First-principles data

* RhSi deposited on Si(111), with segregated S: DFT (r2SCAN) areal energy density of the interface 0.89 J/m²
* Ni$_4$B$_3$ deposited on GaAs(110): DFT (r2SCAN) areal energy density of the interface 1.28 J/m²
* HfSi deposited on Si(100), with segregated Y: DFT (r2SCAN) areal energy density of the interface 1.27 J/m²
* ZrMo$_2$ deposited on Si(111): DFT (r2SCAN) areal energy density of the interface -0.12 J/m²
* α-FeSi$_2$ deposited on Si(111), with segregated Sb: DFT (r2SCAN) areal energy density of the interface 1.41 J/m²
* Au$_3$Cu deposited on AlGaN$_2$(000$\bar{1}$): DFT (r2SCAN) areal energy density of the interface 1.74 J/m²
* Zr deposited on GaAs(100): DFT (r2SCAN) areal energy density of the interface -1.93 J/m²
* YZn$_{12}$ deposited on GaN(10$\bar{1}$0): DFT (r2SCAN) areal energy density of the interface 1.30 J/m²
* Sb deposited on AlAs(110): DFT (r2SCAN) areal energy density of the interface 0.657 J/m²
* Ti$_5$Si$_3$ deposited on Ga$_2$AsSb(110): DFT (r2SCAN) areal energy density of the interface 0.91 J/m²
* NbPtSi on β-Ga2O3(001): DFT (r2SCAN) areal energy density of the interface 1.80 J/m²
* LaPb$_3$ deposited on Ge(100): DFT (r2SCAN) areal energy density of the interface 0.27 J/m²